Calculated properties

Formula & Space group & Functional & Remark & Result \\
\hline
Sc8As3P3S & R-3m & r²SCAN & metallic, and in good metals electrons carry most of the heat & bulk modulus divided by modulus of rigidity 1.45; longitudinal speed of sound 6.73 km s⁻¹; shear wave velocity 4.03 km s⁻¹; v_m 4.46 km s⁻¹; Debye temperature θ_D 487 K; minimum phonon thermal conductivity 1.1 W/mK \\
InGaP2 (001)/ErBi interface & - & r2SCAN with HSE06 band edges & this method failed its lab check; 4f levels left out & Schottky barrier to the conduction band 0.74 eV; Schottky barrier to the valence band 0.99 eV \\